Calculated properties

| Compound | Symmetry | Functional | Remark | Result |
|---|---|---|---|---|
| fluorite-type CoSi2 | - | DFT (PBEsol) | - | volume of the conventional unit cell (12 atoms) 150.0 Å³ |
| Ti2AlN | P63/mmc | HSE06 hybrid DFT | - | volume of the conventional unit cell 103.0 Å³; number of formula units Z 2 |
| InGaAl2O6 | Cm | DFT (PBEsol) | - | cell volume 215.1 Å³; number of formula units Z 2 |
| TaNbO5 | Pm | MACE-MPA-0 (machine-learned potential) | doubtful | unit-cell volume (Z = 1) 100.4 Å³ |
| RhCu2Al | I4/mmm | r²SCAN+rVV10 | - | volume of the unit cell 100.1 Å³; number of formula units Z 2 |
| HfLi2Au2Hg | Cm | PET-MAD-S 1.6 (machine-learned potential) | - | cell volume V (12 atoms) 214.4 Å³; volume per atom 17.87 Å³ |
| wurtzite LiBr | - | r2SCAN meta-GGA | - | unit cell volume 101.3 Å³; number of formula units Z 2 |
| ordered Si0.5Sn0.125Ge0.375 | P-43m | PET-OMAD-S (machine-learned potential) | - | cell volume V (8 atoms) 180.5 Å³ |
| TiMoCu | P4/nmm | r2SCAN meta-GGA | - | volume of the conventional unit cell 86.88 Å³; number of atoms in the cell 6 |
| elpasolite Rb2KGaF6 | - | HSE06 hybrid DFT | - | volume of the conventional unit cell 701.3 Å³; number of atoms in the cell 40 |
| CsTlO2 | R3m | r2SCAN meta-GGA | - | volume of the unit cell (hexagonal axes) 221.0 Å³; number of formula units Z 3; volume per atom 18.42 Å³ |
| Rb4Mn3CuF12 | Amm2 | PBE+U | - | cell volume 622.0 Å³; number of atoms in the cell 40; volume per atom 15.55 Å³ |
| MnFe2Co3 | P-3m1 | r2SCAN meta-GGA | - | unit cell volume (Z = 1) 69.00 Å³ |
| MnFeGe | Pmmn | r2SCAN meta-GGA | - | unit-cell volume (Z = 2) 80.18 Å³ |
| ZnSnO2 | P4mm | SevenNet-0+D3(BJ) (machine-learned potential) | doubtful: it relaxed to a cell whose proportions differ from the given one's by over 8% | volume of the unit cell (Z = 1) 60.58 Å³ |
| In3Ga4BAs8 | P3m1 | PET-OMAD-S (machine-learned potential) | - | unit cell volume 377.7 Å³; number of formula units Z 1; volume per atom 23.60 Å³ |
| Ti3N | P6_322 | TM | - | volume of the conventional unit cell (Z = 2) 110.0 Å³ |
| cubic Zn2Ti3O8 | - | HSE06 hybrid DFT | - | cell volume (Z = 4) 590.2 Å³ |
| HfZr3CN3 | Pmm2 | MS1 | - | conventional cell volume (8 atoms) 97.21 Å³; volume per atom 12.15 Å³ |
| KTmZrSe4 | P21/c | r²SCAN+rVV10 | - | unit cell volume 1474 Å³; number of atoms in the cell 56 |
| ScInS2 | P6_3/mmc | r2SCAN meta-GGA | - | unit cell volume (8 atoms) 180.2 Å³; volume per atom 22.52 Å³ |
| PbO | Cmc2_1 | HSE06+D3 | - | unit-cell volume (Z = 4) 150.7 Å³; volume per atom 18.84 Å³ |
| HfPtS4 | P2/m | rev-vdW-DF2 | - | unit cell volume 121.8 Å³; number of atoms in the cell 6 |
| V4CN3 | Cmm2 | r2SCAN meta-GGA | - | cell volume (16 atoms) 138.3 Å³ |
| LaFe2Si | R-3m | HISS | doubtful | cell volume V (hexagonal axes, 12 atoms) 242.7 Å³ |
| La2IrRu2Ni | C2/m | optB88-vdW | - | unit cell volume (Z = 2) 222.1 Å³ |
| Hg2ZnSTe2 | P3m1 | r²SCAN+D3(BJ) | - | volume of the conventional unit cell 176.7 Å³; number of atoms in the cell 6 |
| Sr2AlBiO6 | I4/m | r2SCAN meta-GGA | - | volume of the conventional unit cell (20 atoms) 250.3 Å³; volume per atom 12.52 Å³ |
| MnZr24W7N48 | Cm | r2SCAN meta-GGA | - | volume of the unit cell 1990 Å³; number of formula units Z 2 |
| Sr2SnO4 | P4_2/ncm | r2SCAN meta-GGA | - | conventional cell volume 418.9 Å³; number of atoms in the cell 28 |
| MgReN3 | Ama2 | r2SCAN meta-GGA | - | cell volume (Z = 4) 387.8 Å³; volume per atom 19.39 Å³ |
| BaWP3 | C2/m | PET-OMat-S (machine-learned potential) | - | unit-cell volume (Z = 4) 515.2 Å³ |